Calculated properties

We ran PBEsol+DMFT at 600 K, paramagnetic on Cu4PdAl5O10 (R-3m) (double counting: following, bands: pbesol, kelvin: 600) and found that its DMFT-calculated electronic gap of the paramagnet is 0.0 eV, its mass enhancement m*/m from DFT+DMFT is 1.06, its γ per formula unit (DMFT) is 25.0 mJ/(mol K²), its maximum persistent local magnetic moment along one axis in the paramagnetic state (DMFT) is 0.22 Bohr magnetons and its largest instantaneous local magnetic moment along one axis from DMFT is 0.74 Bohr magnetons.
When TiNpCaO6 (P-31c) is calculated with r2SCAN meta-GGA, the saturation magnetic polarisation Js is 0.095 T.
When Ba6Mg23 (Fm-3m) is calculated with r2SCAN meta-GGA, the bulk modulus under hydrostatic loading is 25.8 GPa.
When AuCs2IF8 (Immm) is calculated with r2SCAN meta-GGA, the ΔE_hull is 21 meV per atom, the E_coh per atom is 3.10 eV/atom, the density is 5.23 g/cm^3 and the heat of formation with spin-orbit effects included is -2.025 eV/atom.
When TiCaO3 (R-3) is calculated with HSE06 hybrid DFT, the E_f is -3.24 eV/atom. Experimentally, TiCaO3 (Pnma) has a formation enthalpy of -397.4 kcal/mol.
We ran r2SCAN meta-GGA on Ga2Ru3Ge (Cmmm) and found that its calculated Eg is 0.00 eV.
When conduction-band electrons in KZnCO3F (P-6c2) is calculated with r²SCAN + spin-orbit coupling, the thermopower at 600 K for a doping level of 1e+18 cm⁻³ is -515 uV/K, the thermopower at 600 K for a doping level of 1e+19 cm⁻³ is -319 uV/K and the thermopower at 600 K for a doping level of 1e+20 cm⁻³ is -140 uV/K.
When Ta6SnK2Br18 (R-3) is calculated with r²SCAN+rVV10, the K-site Vzz is 0.68 ×10²¹ V/m², the η of the EFG at K is 0.00, the absolute value of eQV_zz/h at the potassium nucleus is 0.998 MHz, the highest-frequency K NQR line is 0.499 MHz, the Sn-site Vzz is 0.21 ×10²¹ V/m² and the η of the EFG at Sn is 0.00.
When Si–K–Ti–O glass (28.9 at.% Si, 4.6 at.% K, 2.1 at.% Ti and 64.3 at.% O) is calculated with r²SCAN+rVV10 (remark: a learned potential made the glass), the density is 2.316 g/cm^3, the elastic modulus is 57.359 GPa, the mean coordination of the cations is 4.467, the mean bond length is 1.923 Å and the formation energy relative to the pure elements is -2.958 eV/atom.
When CoPd5 (P-62m) is calculated with HSE03 (remark: doubtful: the run may have ended in a false, metastable or unconverged electronic or spin state), the net spin moment is 0.67 μB per atom.
We ran r²SCAN+U on Bi2FeSbO8 (Cmmm) and found that its mean Bader charge on bismuth atoms is 2.30 e, its mean Bader charge on iron atoms is 1.95 e, its mean Bader charge on antimony atoms is 3.02 e and its mean Bader charge on oxygen atoms is -1.19 e.
When Ga3InPt4Ba2 (P-4m2) is calculated with r2SCAN meta-GGA, the reflectance trough wavelength is 440 nm and the reflectance at the dip is 38 %.
When Co4CrHf (F-43m) is calculated with r2SCAN meta-GGA, the fractional change in magnetic moment per fractional change in volume is 0.89 and the bulk modulus under hydrostatic loading is 173 GPa.
We ran r2SCAN meta-GGA on Mn3RuS6 (R-3) and found that its density of states at the Fermi level is 0.36 per eV per atom.
When Zr2Lu3Sc (P-62m) is calculated with MS-B86bl (remark: doubtful: it includes the strain energy of another functional's geometry), the E_f is 0.03 eV/atom.
When Ge3SeTe2 (Immm) is calculated with AM05, the cell volume per atom is 25.2 Å^3/atom.